crystal; space group; theory; formation enthalpy [eV per atom]
lanthanum nickel antimonide (LaNiSb); P63/mmc; LDA; -0.89
Zn5BeGa2Al10O24; C2; r²SCAN; -2.78
TiRu2P3; Pnma; r2SCAN+rVV10; -0.83
Mo-Pd compound Mo2Pd3; I4/mmm; r²SCAN; -0.02